Task: estimate the r²SCAN result for cubic Sr4Al6O12S (space group I-43m).
Answer: density 3.07 g/cm³, energy above competing phases 9 meV/atom and cohesive energy 6.10 eV/atom

Task: estimate the r²SCAN result for RbAg2F7 (space group C2/c).
Answer: electrons per atom (filled shells, Rb 4p) 6.0, band centre from the valence band top (filled shells, Rb 4p) -6.94 eV, electrons per atom (filled shells, Ag 4d) 8.9, band centre from the valence band top (filled shells, Ag 4d) -3.19 eV, electrons per atom (filled shells, F 2p) 5.6 and band centre from the valence band top (filled shells, F 2p) -2.30 eV

Q: What does r²SCAN give for tetragonal MgAu4Al3 (space group I4/mmm)?
A: The states at the Fermi level is 0.25 per eV per atom.

Task: estimate the r²SCAN result for cubic Hf2IrCu (space group Fm-3m).
Answer: absorption of a small sphere in water (400 to 700 nm) 20 μm²/μm³ and absorption of a small sphere in water (700 to 1350 nm) 6.3 μm²/μm³

Task: estimate the r2SCAN+rVV10 with HSE06 band edges result for a Se_{S} center in orthorhombic Bi2Se2S (space group Pnma) (under the most favorable growth conditions for the defect) (remark: further charges may be stable).
Answer: formation energy with Fermi level at valence band top (charge +2) -0.45 eV and formation energy with Fermi level at valence band top (charge 0) 0.03 eV

Task: estimate the revTPSS result for orthorhombic La6ZnSi2 (space group Immm).
Answer: net moment 0.00 μB/atom

Task: estimate the r²SCAN result for monoclinic HfZrCo2Sb2 (space group Pm).
Answer: bulk modulus 149 GPa

Q: What does r²SCAN give for tetragonal Hf5BN4 (space group I4/m)?
A: The lowest optical phonon at the zone centre (negative if imaginary) is 124.2 cm⁻¹.

Q: What does PBEsol give for Nb3VP4 (space group P3m1)?
A: The lowest optical phonon at the zone centre (negative if imaginary) is 122.8 cm⁻¹.

Task: estimate the r²SCAN result for CdSb-type zinc monoantimonide.
Answer: elastic constant (C11) 99.6 GPa, elastic constant (C12) 32.8 GPa, elastic constant (C13) 32.7 GPa, elastic constant (C22) 112 GPa, elastic constant (C23) 28.4 GPa and elastic constant (C33) 100 GPa

Q: What does r2SCAN+U give for rhombohedral BeMnO3 (0001) (space group R-3)?
A: The surface energy is 0.17 J/m2.

Task: estimate the r2SCAN + spin-orbit coupling result for orthorhombic ZnScInS4 (space group Imma).
Answer: valence spin splitting 0.00 meV, valence spin splitting coefficient α 0.00 eV Å, conduction spin splitting 0.00 meV and conduction spin splitting coefficient α 0.00 eV Å

Q: What does r²SCAN give for tetragonal Ta2NiPt9 (space group P4/mmm)?
A: The elastic constant (C11) is 358 GPa, the elastic constant (C12) is 214 GPa, the elastic constant (C13) is 209 GPa, the elastic constant (C33) is 345 GPa, the elastic constant (C44) is 131 GPa and the elastic constant (C66) is 135 GPa.

Task: estimate the r²SCAN result for orthorhombic scandium monogermanide (ScGe) (space group Cmcm).
Answer: elastic constant (C11) 163 GPa, elastic constant (C12) 55.5 GPa, elastic constant (C13) 70.4 GPa, elastic constant (C22) 156 GPa, elastic constant (C23) 59.4 GPa and elastic constant (C33) 166 GPa

Task: estimate the r²SCAN result for Ga4BiSb3 (space group P-43m).
Answer: longitudinal speed of sound in a polycrystal 3.944 km/s, transverse speed of sound in a polycrystal 2.306 km/s and elastic Debye temperature 246.1 K

Task: estimate the PET-MAD, on structures that it relaxed and DFT didn't result for the (110) surface of FeCo4Ga3 (space group P4/mmm) (remark: on (110), with the saddle 0.37 eV below the gas).
Answer: barrier to splitting gaseous N2 by a learned potential, which relaxed the structures 0.00 eV

Task: estimate the DD-RSH-CAM result for a S_{O} center in triclinic Ti2O(PO4)2 (space group P-1) (Wyckoff 2i, at 0.13 0.78 0.98 in direct coordinates).
Answer: transition level above valence band (+2/+1) 2.69 eV, transition level below conduction band (+2/+1) 4.80 eV, transition level above valence band (+1/0) 3.35 eV and transition level below conduction band (+1/0) 4.14 eV

Q: What does r2SCAN+U give for orthorhombic CoTe2O5 (space group Pnma)?
A: The energy above hull is 14 meV/atom, the density is 5.55 g/cm³ and the formation energy with spin-orbit coupling is -1.209 eV/atom.

Q: What does r2SCAN+rVV10 give for monoclinic C8H8Br2O2 (space group P2_1/c)?
A: The mean Bader charge (C) is 0.24 e, the mean Bader charge (H) is 0.07 e, the mean Bader charge (O) is -1.16 e and the mean Bader charge (Br) is -0.06 e.

Task: estimate the r2SCAN+U shifted to the HSE06 gap result for CePaV2O8 (space group C2).
Answer: refractive index at long wavelengths 2.61, electronic permittivity 6.81, refractive index at 589 nm 2.44, birefringence at long wavelengths 0.133, birefringence at 589 nm 0.732 and onset of direct absorption at 1 per μm 1.52 eV

Q: What does r²SCAN give for tetragonal AgPbRhF6 (space group P4_2nm)?
A: The electrons per atom (filled shells, Rh 4d) is 7.1, the band centre from the valence band top (filled shells, Rh 4d) is -2.01 eV, the electrons per atom (filled shells, F 2p) is 5.6 and the band centre from the valence band top (filled shells, F 2p) is -4.68 eV.

Task: estimate the r²SCAN result for cubic Sc12Pt6In (space group Im-3).
Answer: volume 21.2 Å³/atom

Q: What does r²SCAN give for tetragonal Sc2VO4(AsO4) (space group I-4m2) (600 K)?
A: The cubic forces at classical thermal displacements percent of harmonic is 20, the four phonon percent of heat carrying phonons scattering is 19 and the tunnelling percent of conductivity is 35.

Task: estimate the r²SCAN result for monoclinic PdAgAu (space group C2).
Answer: interband ε2 (3 eV) 9.8 and interband ε2 (5 eV) 4.7

Q: What does PBEsol give for hexagonal dilithium disulfide (LiS) (space group P-6m2)?
A: The volume is 16.4 Å³/atom.

Task: estimate the r2SCAN+rVV10 result for rhombohedral InIrSe3 (2-1-16) (space group R-3) (terminated by Se over Se and In2Ir2Se2).
Answer: filled surface states above valence top 0.16 eV and tensile surface stress averaged over directions 0.8 N/m

Q: What does r2SCAN+rVV10 give for monoclinic MnHf3Se7 (space group C2/m)?
A: The density is 7.13 g/cm³, the energy above competing phases is 11 meV/atom and the cohesive energy is 5.28 eV/atom.

Q: What does r2SCAN+U give for Ba2U2O7 (space group Imma)?
A: The distance to the next valence band of its spin is 0.00 eV and the distance to the valence top of the other spin is 0.11 eV.

Q: What does r2SCAN+U give for Er2CuB4O10 (space group P21/c)?
A: The field gradient Vzz (Cu) is -17.5 ×10²¹ V/m², the field gradient's asymmetry (Cu) is 0.48, the quadrupole coupling size (Cu) is 93.3 MHz and the highest NQR line (Cu) is 48.4 MHz.

Q: What does r2SCAN+rVV10 shifted to the HSE06 gap give for tetragonal CH2N4O (space group P4_12_12)?
A: The onset of direct absorption at 1 per μm is 5.94 eV, the calculated onset above band gap is 0.00 eV, the onset of direct absorption at 10 per μm is 5.98 eV, the direct absorption at 589 nm is 0.00 per μm and the efficiency of an ideal solar cell 0.5 μm thick by direct absorption is 0.0 %.

Task: estimate the r²SCAN result for tetragonal HfZr2Pd2 (space group P4/mbm).
Answer: reflectance (450 nm) 48 %, reflectance (550 nm) 57 %, reflectance (633 nm) 60 % and reflectance (650 nm) 62 %

Task: estimate the r²SCAN result for a random solid solution of Cu2Hg0.5Fe0.5SiS4 (space group Pmn2_1).
Answer: mixing energy 3.3 meV/atom, interaction parameter 0.105 eV per shared site, density 4.61 g/cm³ and volume above Vegard's law 0.0 %